First-principles data

Task: estimate the DFT (r2SCAN) result for Co7NiSi16 [Fm-3m].
Answer: shear modulus 81.3 GPa, Young's modulus 214 GPa, Poisson ratio 0.32, density 5.08 g/cm³, hydrostatic bulk modulus 196 GPa and universal anisotropy index 0.61

Q: What does r²SCAN+rVV10 give for RbFeSe2 [C2/c]?
A: The shear modulus is 9 GPa and the Young's modulus is 24 GPa.

Task: estimate the DFT (r2SCAN) result for Mg14CoZn [Amm2].
Answer: shear modulus 24.7 GPa, Young's modulus 62.1 GPa, Poisson ratio 0.26, density 2.31 g/cm³, hydrostatic bulk modulus 42.4 GPa and universal anisotropy index 0.26

Q: What does DFT (r2SCAN) give for SrIrO4 [C2/c]?
A: The shear modulus is 30 GPa and the Young's modulus is 78 GPa.

Q: What does r²SCAN+rVV10 give for Rb3Pr3P4S16 [P-1]?
A: The shear modulus is 10.6 GPa, the Young's modulus is 27.1 GPa, the Poisson ratio is 0.28, the density is 3.16 g/cm³, the hydrostatic bulk modulus is 19.4 GPa and the universal anisotropy index is 1.6.

Q: What does r²SCAN+rVV10 give for C6H12CuN2O8 [Fdd2]?
A: The shear modulus is 12.8 GPa, the Young's modulus is 33.3 GPa, the Poisson ratio is 0.30, the density is 2.04 g/cm³, the hydrostatic bulk modulus is 26.5 GPa and the universal anisotropy index is 0.99.

Task: estimate the r²SCAN+rVV10 result for Mg2Ga2Se4S [P-3m1].
Answer: shear modulus 23.1 GPa, Young's modulus 58.4 GPa, Poisson ratio 0.26, density 4.40 g/cm³, hydrostatic bulk modulus 38.6 GPa and universal anisotropy index 1.2

Q: What does DFT (r2SCAN) give for Na3Zr4Se7 [C2/m]?
A: The shear modulus is 30 GPa and the Young's modulus is 78 GPa.

Task: estimate the DFT (r2SCAN) result for Mn2Fe7 [P-3m1].
Answer: shear modulus 51 GPa

Q: What does DFT (r2SCAN) give for Na3Ca3GaP4 [P63mc]?
A: The shear modulus is 26.3 GPa, the Young's modulus is 65.9 GPa, the Poisson ratio is 0.26, the density is 2.50 g/cm³, the hydrostatic bulk modulus is 44.9 GPa and the universal anisotropy index is 0.10.
Measurements on Na3Ca3GaP4 (phase not stated) find a density of 2.48 g/cm³ (200 K, hexagonal, X-ray density).

Task: estimate the DFT (r2SCAN) result for Sc3TaMn8 [P1].
Answer: shear modulus 73.0 GPa, Young's modulus 164 GPa, Poisson ratio 0.13, density 6.58 g/cm³, hydrostatic bulk modulus 73.0 GPa and universal anisotropy index 0.07

Task: estimate the DFT (r2SCAN) result for CsOsC3O3Cl3 [P21/c].
Answer: shear modulus 3.5 GPa, Young's modulus 9.1 GPa, Poisson ratio 0.29, density 3.26 g/cm³, hydrostatic bulk modulus 6.9 GPa and universal anisotropy index 1.5

Q: What does DFT (r2SCAN) give for YZn5 [P6/mmm]?
A: The shear modulus is 57.1 GPa, the Young's modulus is 142 GPa, the Poisson ratio is 0.24, the density is 6.96 g/cm³, the hydrostatic bulk modulus is 91.7 GPa and the universal anisotropy index is 0.17.

Task: estimate the r²SCAN+rVV10 result for Cs3Y2Br9 [R-3c].
Answer: shear modulus 7.8 GPa, Young's modulus 20.3 GPa, Poisson ratio 0.29, density 4.26 g/cm³, hydrostatic bulk modulus 16.2 GPa and universal anisotropy index 0.53

Task: estimate the DFT (r2SCAN) result for TaW4Mo5 [P4/mmm].
Answer: shear modulus 135 GPa, Young's modulus 350 GPa, Poisson ratio 0.30, density 14.5 g/cm³, hydrostatic bulk modulus 285 GPa and universal anisotropy index 0.15

Q: What does DFT (r2SCAN) give for NbFeGe [P4/nmm]?
A: The shear modulus is 78 GPa and the Young's modulus is 205 GPa.

Task: estimate the DFT (r2SCAN) result for Hf4ZnAlC2 [P-6m2].
Answer: shear modulus 84.8 GPa, Young's modulus 211 GPa, Poisson ratio 0.25, density 10.5 g/cm³ and hydrostatic bulk modulus 138 GPa

Task: estimate the r²SCAN+rVV10 result for CdBr2Cl3 [P-1].
Answer: shear modulus 6 GPa and Young's modulus 16 GPa

Task: estimate the DFT (r2SCAN) result for Hf2TaC3 [I4/mmm].
Answer: shear modulus 219 GPa and Young's modulus 519 GPa

Task: estimate the DFT (r2SCAN) result for Ba3Mg4Au4 [Immm].
Answer: shear modulus 17.5 GPa, Young's modulus 46.0 GPa, Poisson ratio 0.32, density 7.20 g/cm³, hydrostatic bulk modulus 41.4 GPa and universal anisotropy index 0.97

Q: What does DFT (r2SCAN) give for apatite-type Sr5V3O12F?
A: The shear modulus is 34 GPa and the Young's modulus is 89 GPa.
Experimentally, Sr5V3O12F (P63/m) has a Young's modulus of 120 GPa (single crystal).

Q: What does DFT (r2SCAN) give for HfPd6Ga [P4/mmm]?
A: The shear modulus is 68.6 GPa, the Young's modulus is 183 GPa, the Poisson ratio is 0.33, the density is 12.1 g/cm³, the hydrostatic bulk modulus is 183 GPa and the universal anisotropy index is 0.81.

Task: estimate the DFT (r2SCAN) result for Pd2PtGa [P4/mbm].
Answer: shear modulus 58.5 GPa, Young's modulus 159 GPa, Poisson ratio 0.36, density 13.4 g/cm³, hydrostatic bulk modulus 191 GPa and universal anisotropy index 0.49

Q: What does r²SCAN+rVV10 give for La4Bi2SbP [P2/m]?
A: The shear modulus is 34.3 GPa, the Young's modulus is 86.2 GPa, the Poisson ratio is 0.26, the density is 6.94 g/cm³, the hydrostatic bulk modulus is 59.1 GPa and the universal anisotropy index is 1.3.